GGA-PBEsol run on WNb4C2N3 (space group P3m1) finished: density of states within about 0.4 eV of the Fermi level = 0.334 states/eV per atom
MS2 run on HgCdTe2 (space group P4/mmm), (1+1) SL finished: density of states within about 0.4 eV of the Fermi level = 0.441 states/eV per atom
AM05 run on LaCu2AsP (space group Cmcm) finished: density of states within about 0.4 eV of the Fermi level = 0.366 states/eV per atom
HSE run on Mg6Ga5Al (space group Immm), neutral Ga vacancy (site 3 of 3), 36-atom cell finished: density of states within about 0.4 eV of the Fermi level = 0.318 states/eV per atom
optB86b-vdW run on Fe2NbSr3O9 (space group P-3m1) finished: density of states within about 0.4 eV of the Fermi level = 0.270 states/eV per atom, spin polarisation near the Fermi level = -36.02 %, largest spin moment on one atom = 2.673 μB
GGA-PBEsol run on MnB2 (space group P6/mmm), point defect W_Mn, 1 of 8 replaced (remark: not the ground state) finished: density of states within about 0.4 eV of the Fermi level = 0.399 states/eV per atom, spin polarisation near the Fermi level = 2.47 %, net spin moment of the cell = 12.71 μB, largest spin moment on one atom = 1.829 μB
GGA-PBEsol run on Ga4PtRh3Sr2 (space group P-4m2), point defect Pt_Ga (q = 0) (site 2 of 3), cell size N_atoms = 30 finished: density of states within about 0.4 eV of the Fermi level = 0.438 states/eV per atom
HSE run on MgLaNi2Si2 (space group C2/m), Zn substituting for Ni, 1 in 8 finished: density of states within about 0.4 eV of the Fermi level = 0.428 states/eV per atom
HSE run on Y4AsPSe2 (space group P2/m), Te substituting for P, 1 in 4 finished: density of states within about 0.4 eV of the Fermi level = 0.283 states/eV per atom
r²SCAN run on GaPd8Te2 (space group P-1) finished: density of states within about 0.4 eV of the Fermi level = 0.398 states/eV per atom
r²SCAN run on GaCoFeRu (space group F-43m) finished: density of states within about 0.4 eV of the Fermi level = 0.580 states/eV per atom, spin polarisation near the Fermi level = -21.64 %, largest spin moment on one atom = 3.011 μB
DFT-LDA run on TiZr3SSe7 (space group P3m1), +0.5% biaxial strain in the (0001) plane finished: density of states within about 0.4 eV of the Fermi level = 0.256 states/eV per atom, energy relative to the unstrained cell = 0.459 meV/atom, mean in-plane stress, positive in tension = 0.677 GPa
r²SCAN run on ZrTiFe2H2 (space group C2/m) (remark: doubtful: the cells may be in different spin or electronic states, so their differences needn't come from the stated change) finished: density of states within about 0.4 eV of the Fermi level = 0.577 states/eV per atom, shear modulus (Hill average) = 77.23 GPa, Young's modulus (Hill average) = 202.6 GPa, energy of mixing from TiFeH and ZrFeH in the Pmma structure = 92.02 meV/atom
MS0 run on SrCaRh2Ge2 (space group P4mm) finished: density of states within about 0.4 eV of the Fermi level = 0.521 states/eV per atom
HSE run on In3AuRh2Y3 (space group P31m), point defect Au_Rh (q = 0), cell size N_atoms = 27 finished: density of states within about 0.4 eV of the Fermi level = 0.512 states/eV per atom
r²SCAN run on ZnRhSb (space group F-43m), point defect Va_Zn (q = 0), cell size N_atoms = 24 finished: density of states within about 0.4 eV of the Fermi level = 0.522 states/eV per atom